DFT results

Calculations on Cr1 N2 Ta1 in P4/mmm with AM05 yield a volume of the conventional unit cell of 38.56 Å³ and a number of atoms in the cell of 4. With HSEsol, we obtain for Al1 Cu1 Se4 Sn1 in P222 a volume of the conventional unit cell of 169.5 Å³, a number of formula units Z of 1 and a volume per atom of 24.21 Å³. With DFT (LDA), we obtain for Li3 Sb1 in Immm a volume of the conventional unit cell (8 atoms) of 131.0 Å³ and a volume per atom of 16.38 Å³. With r2SCAN+rVV10, we obtain for Li2Mg2Hg3Al2S9 in Cm a volume of the conventional unit cell (Z = 2) of 794.5 Å³. With DFT (r2SCAN), we obtain for Fe1 La4 O18 Si5 in Pm a volume of the conventional unit cell of 406.0 Å³ and a number of formula units Z of 1. With PET-OMAD-S (machine-learned potential), we obtain for zinc-blende CdSe a volume of the conventional unit cell (8 atoms) of 225.2 Å³. Calculations on Nb6Co4Al3 in C2/m with DFT (r2SCAN) yield a volume of the conventional unit cell of 383.5 Å³ and a number of formula units Z of 2. Calculations on Y2Sc2AlN5 in Immm with PET-OMat-S (machine-learned potential) yield a volume of the conventional unit cell of 248.0 Å³ and a number of formula units Z of 2. With r2SCAN+rVV10, we obtain for Bi1 Ga2 Sb1 in P-4m2 a volume of the conventional unit cell (Z = 1) of 120.4 Å³. With SG4, we obtain for Mg2Sc2Cd3Zn in P-4m2 a volume of the conventional unit cell of 157.6 Å³ and a number of atoms in the cell of 8. With DFT (PBEsol), we obtain for Au6 Lu1 Y1 in R-3m a volume of the conventional unit cell (hexagonal axes, Z = 3) of 460.7 Å³. Calculations on TiMoN2 in Pmm2 with DFT (LDA) yield a volume of the conventional unit cell (4 atoms) of 37.64 Å³. With MACE-MPA-0 (machine-learned potential), we obtain for As1 Ga3 Sb2 in P3m1 a volume of the conventional unit cell (6 atoms) of 166.9 Å³. With r2SCAN+U, we obtain for Na2Ni3O5 in C2/m a volume of the conventional unit cell of 191.6 Å³ and a number of atoms in the cell of 20. Calculations on Ag8 Ge1 in I4/mmm with DFT (PBEsol) yield a volume of the conventional unit cell (18 atoms) of 300.5 Å³. With PET-OMat-S (machine-learned potential), we obtain for α-ZnP2 in P43212 a volume of the conventional unit cell (24 atoms) of 485.1 Å³ and a volume per atom of 20.21 Å³.